Calculated properties

rutile TiO2 in P42/mnm, tetragonal, Pt_i migration, q=+2 by HSE06 => energy barrier for migration along [0 0 1] 1.03 eV
wurtzite AlN, Li_i migration, q=+1 by r2SCAN (remark: this method missed its lab check) => migration energy barrier in the [0 0 1] direction 1.44 eV